1. HfZr2Co2 (space group P4/mbm, #127): DFT-r2SCAN number of electrons in occupied 5d states per Hf atom 3.0, band center ε_5d − EF of occupied Hf states -1.82 eV, number of electrons in occupied 4d states per Zr atom 3.2, band center ε_4d − EF of occupied Zr states -2.07 eV, number of electrons in occupied 3d states per Co atom 7.8, band center ε_3d − EF of occupied Co states -2.05 eV
2. Ca3Cu2Ni(PO4)4 (space group P21, #4): r2SCAN+U me* 11.00 m₀
3. LiTlPbF4 (space group P21/m, #11): DFT-r2SCAN me* 1.10 m₀
4. BaPbMo2O8 (space group I-4, #82): DFT-PBEsol enthalpy of formation -2.26 eV per atom
5. double-layer AgCSO3F3: r2SCAN+rVV10 ideal work of separation 0.147 J m-2, shear stiffness 11.8 GPa/nm, interlayer gap between outermost atomic planes 2.36 Å
6. Mg2Ge3O8 (space group C2/m, #12): r2SCAN+rVV10 self-trapped hole level depth 2.21 eV, EST(h⁺) 0.906 eV
7. V2Ru5Ir (space group Cm, #8): DFT-r2SCAN absorptive part of the interband relative permittivity at 0.5 eV 117, absorptive part of the interband relative permittivity at 0.75 eV 89, absorptive part of the interband relative permittivity at 1 eV 75, absorptive part of the interband relative permittivity at 1.25 eV 57, absorptive part of the interband relative permittivity at 1.5 eV 49, absorptive part of the interband relative permittivity at 2 eV 49
8. Zr3O(11-21) surface (space group P6322, #182), outermost layer a half-occupied layer of O, subsurface 3 Zr: DFT-r2SCAN work function φ 3.66 eV
9. CrTiN2 (space group R-3m): DFT-r2SCAN density ρ 5.79 g/cm³, energy relative to the most stable decomposition products 29 meV per atom, cohesive energy 5.81 eV per atom, D(EF) 0.25 per eV per atom
10. crystalline MoV/a-HfO2 interface, with 4.5 interfacial O atoms per nm²: r2SCAN with HSE06 band edges (remark: a learned potential made the glass; doubtful) φBp 3.91 eV
11. CrV3S6 (space group P-1, #2): DFT-r2SCAN closest V–S contact distance 2.35 Å, closest Cr–S contact distance 2.40 Å
12. Sr6P3N (space group R-3): r2SCAN+rVV10 stiffness coefficient c11 70.5 GPa, stiffness coefficient c12 28.9 GPa, stiffness coefficient c13 31.1 GPa, stiffness coefficient c33 31.5 GPa, stiffness coefficient c44 14.8 GPa, stiffness coefficient c14 -2.5 GPa
13. Li2CoSnS4 (space group Pc): DFT-r2SCAN closest Co–S contact distance 2.29 Å, closest Sn–S contact distance 2.41 Å, closest Li–S contact distance 2.43 Å
14. Ba8PdPtP2 (space group C2/m, #12): DFT-PBEsol cell volume per atom 45.8 A^3/atom
15. C3S8 (space group P-1, #2): r2SCAN+rVV10 density ρ 2.17 g/cm³, energy relative to the most stable decomposition products 226 meV per atom, cohesive energy 4.11 eV per atom
16. Zr4Mn2In5 (space group P2/m, #10): DFT-r2SCAN stiffness coefficient c44 65.4 GPa, stiffness coefficient c55 45.7 GPa, stiffness coefficient c66 68.7 GPa, stiffness coefficient c15 -14.0 GPa, stiffness coefficient c25 -2.5 GPa, stiffness coefficient c35 4.6 GPa
17. amorphous Si64N36 at 2.281 g/cm³: r2SCAN+rVV10 (remark: a learned potential made the glass; this method failed its lab check; its conductivities tend to be low) κAF(600 K) 0.885 W/m·K
18. Sr2CuH6 (space group I4/mmm, #139): DFT-r2SCAN CIELAB lightness 49, a* (CIELAB colour) 36, b* value 17, chroma (C*ab) 40
19. Mo6Co6C (space group Fd-3m, #227): DFT-r2SCAN saturation magnetisation μ_0M_s 0.69 T, spin polarization at the Fermi level -42 %
20. Gd3GaS6 (space group Cmc21, #36): DFT-r2SCAN cell volume per atom 23.5 A^3/atom
21. Zr3TiGe4O12(101) surface (space group Pm, #6): DFT-r2SCAN surface energy γ 0.83 J m-2
22. gamma-BiB3O6, T/K = 300: DFT-r2SCAN phonon thermal conductivity in the a direction inside one 100 nm grain 3.5 W/m·K, phonon thermal conductivity in the b direction inside one 100 nm grain 2.7 W/m·K, κL ∥ c (within one 100 nm grain) 2.7 W/m·K
23. AlGeTe (space group R-3m, #166): r2SCAN and r2SCAN+rVV10 maximum polar LO phonon wavenumber 405 cm⁻¹
24. NaCu2SnF8 (space group Cmmm, #65): DFT-r2SCAN cell volume per atom 13.2 A^3/atom